DFT results

1T-SnSe2, temperature: 300, bands: hse06, doping: 19 / Boltzmann transport at a constant relaxation time (r2SCAN's bands fitted to HSE06's, with spin-orbit coupling) / n-type Seebeck coefficient S (10¹⁹ cm⁻³, 300 K, CRTA) -301 μV/K / conductivity mass of electrons (n = 10¹⁹ cm⁻³, T = 300 K) 0.29 m_e / Fermi surface complexity factor at an electron concentration of 10¹⁹ cm⁻³ and 300 K 6.7 / power factor S²σ at optimal electron doping at 300 K for a relaxation time of 10 fs 15.2 μW/(cm K²) / doping-optimised n-type power factor along the most favourable axis at 300 K for a 10 fs scattering time 16.5 μW/(cm K²) / ratio of the maximum n-type power factor along the best axis to the worst-axis power factor at the same carrier concentration and 300 K 1.3